{"formula": "ordered Ta0.4375Nb0.5625", "sg": "#221", "xc": "r²SCAN", "interband ε2 (3 eV)": 19, "interband ε2 (5 eV)": 23}